Calculated properties

When the (11-24) facet of Y2In (P6_3/mmc) is calculated with r²SCAN (remark: perhaps lowered by a distortion), the surface energy per unit area is 1.04 J/m2.
We ran LDA on the (001) surface of Ca3MgIn (Cmcm) (10.9 Å film) (remark: doubtful: it includes the strain energy of another functional's geometry) and found that its surface energy per unit area is 0.69 J/m2.
When the (131) surface of HfTa3Si2 (Fmm2) is calculated with r²SCAN, the surface energy per unit area is 2.56 J/m2.
When the (010) facet of Ba2ZnSb2 (Ibam) (outermost layer Ba, subsurface Sb) is calculated with r2SCAN+rVV10, the surface energy per unit area is 0.42 J/m2.
When the (100) facet of BaLa2S4 (Pnma) (outermost layer Ba, subsurface S) is calculated with r2SCAN+rVV10, the surface energy per unit area is 0.79 J/m2.
We ran r²SCAN on the (100) facet of NiCr2S4 (C2/m) (outermost layer half a layer of Ni, subsurface S) and found that its surface energy per unit area is 0.86 J/m2.
When the (101) surface of AgSn2Te3 (Immm) is calculated with r2SCAN+rVV10, the surface energy per unit area is 0.49 J/m2.
When the (01-12) facet of MoB3 (R-3m) (outermost layer half a layer of B, subsurface MoB2) is calculated with r²SCAN, the surface energy per unit area is 2.77 J/m2.